Q: What does PBEsol give for RuPd3Pt2Si3 in Amm2?
A: The unit cell volume (18 atoms) is 253.4 Å³.

Q: What does r2SCAN give for MnCoSi4 in P4/mmm?
A: The cell volume V is 74.28 Å³ and the number of formula units Z is 1.

Task: estimate the HSE06 result for Sr2Ca2Sb2S in I4/mmm.
Answer: unit-cell volume (Z = 2) 462.3 Å³

Task: estimate the PBE result for zincblende MgTe.
Answer: cell volume V 275.4 Å³ and number of atoms in the cell 8

Task: estimate the LDA result for Al4PAs3 in Amm2.
Answer: unit-cell volume 347.5 Å³ and number of atoms in the cell 16

Q: What does GFN1-xTB (tight binding) give for InGaP2 in P3m1?
A: The volume of the conventional unit cell is 96.45 Å³ and the number of formula units Z is 1.

Task: estimate the r2SCAN result for rock-salt SrS in Fm-3m.
Answer: volume of the unit cell (Z = 4) 220.8 Å³ and volume per atom 27.61 Å³

Task: estimate the HSE06 result for CdZnGe2Sb4 in I-4.
Answer: unit cell volume 481.2 Å³ and number of atoms in the cell 16

Task: estimate the rev-vdW-DF2 result for Lu2HfC2 in Immm.
Answer: cell volume 163.8 Å³, number of formula units Z 2 and volume per atom 16.38 Å³

Task: estimate the PET-OMat-S (machine-learned potential) result for SnGe in P63/mmc.
Answer: unit cell volume 101.5 Å³, number of atoms in the cell 4 and volume per atom 25.37 Å³

Task: estimate the PBE result for BaCaTi2O6 in Imm2.
Answer: unit cell volume 257.6 Å³, number of atoms in the cell 20 and volume per atom 12.88 Å³

Q: What does MACE-MPA-0 (machine-learned potential) give for Re3VS4Te4 in R3m?
A: The conventional cell volume (hexagonal axes, 36 atoms) is 790.9 Å³.